| Crystal | Symmetry | Functional | Result |
|---|---|---|---|
| ruthenium palladium silicide (RuPd7Si4) | P-43m, no. 215 | r2SCAN | conventional cell volume 181.8 Å³; number of atoms in the cell 12 |
| Bi2CdS4 | C2/m | HSE06+D3 | volume of the conventional unit cell 652.7 Å³; number of formula units Z 4 |
| CdSe2Te3Zn4 | R3m, no. 160 | r2SCAN | conventional cell volume (hexagonal axes, 30 atoms) 821.8 Å³ |
| intermetallic UCoNi | Imma, no. 74 | r2SCAN | unit-cell volume (12 atoms) 168.8 Å³; volume per atom 14.07 Å³ |
| ordered Ga0.75Al0.25N | P3m1, no. 156 | PBEsol | conventional cell volume (8 atoms) 89.11 Å³; volume per atom 11.14 Å³ |
| magnesium cadmium zinc oxide (Mg2CdZnO4) | P3m1, no. 156 | LDA | volume of the conventional unit cell (8 atoms) 99.78 Å³ |
| praseodymium lutetium oxide (Pr2Lu4O9) | C2/m, no. 12 | PBE | unit cell volume (30 atoms) 429.9 Å³; volume per atom 14.33 Å³ |
| PPd6Sr2Te | Pmmn, no. 59 | r2SCAN | unit cell volume 419.8 Å³; number of formula units Z 2 |
| yttrium manganese telluride (Y6MnTe2) | P-62m, no. 189 | r2SCAN | cell volume V (Z = 1) 251.0 Å³ |
| intermetallic CuPdAg4 | Pmmm, no. 47 | SevenNet-0 (machine-learned potential) | cell volume V 99.71 Å³; number of atoms in the cell 6 |
| La2ZnTiO6 | P21/c | HSE06 | unit-cell volume (Z = 2) 246.6 Å³ |
| strontium magnesium nitride (SrMg5N4) | P-3m1, no. 164 | r2SCAN | volume of the conventional unit cell 128.2 Å³; number of atoms in the cell 10 |